DFT results

Crystal, Space group, Method, Result
Be2Sr2BaO3TeSe, R3, HSE06, "conventional cell volume (hexagonal axes, 30 atoms) 675.6 Å³; volume per atom 22.52 Å³"
YPd2Zn intermetallic, Pmma, SevenNet-0 (machine-learned potential), cell volume V 152.7 Å³; number of formula units Z 2
aluminum gallium antimonide AlGa3Sb4, P-43m, PBE, conventional cell volume 240.4 Å³; number of atoms in the cell 8; volume per atom 30.05 Å³
Ga2Sn2Bi intermetallic, P4/mbm, r²SCAN+rVV10, cell volume (Z = 2) 245.7 Å³